Calculated properties

hexagonal Ca3GaAsO3 in No. 194 by PBEsol → directionally averaged hole effective mass (harmonic mean) 0.529 mₑ